## HfZrSi2 [Pmc21]
SevenNet-l3i5 (machine-learned potential) results
unit cell volume (8 atoms): 140.1 Å³

## SrAg2Te2 [C2/c]
r²SCAN results
unit cell volume: 625.2 Å³
number of atoms in the cell: 20

## Ta₂BaO₆ [P3̄1m, trigonal]
HSE06 results
unit cell volume: 140.9 Å³
number of formula units Z: 1

## HgRbF [P4/nmm, tetragonal]
r²SCAN results
unit cell volume: 159.5 Å³
number of formula units Z: 2
volume per atom: 26.59 Å³

## RhW₅ [P4/mmm, tetragonal]
rMS-RPBEl results
unit cell volume: 93.48 Å³
number of formula units Z: 1
volume per atom: 15.58 Å³

## CO2 [P6422]
LDA results
unit cell volume (Z = 3): 70.88 Å³

## Pd₃TaSi₂ [P4/mmm, tetragonal]
r2SCAN+D3(BJ)-ATM results
unit cell volume: 86.79 Å³
number of atoms in the cell: 6

## Hf4N3 [R3m]
r²SCAN results
unit cell volume (hexagonal axes): 278.0 Å³
number of atoms in the cell: 21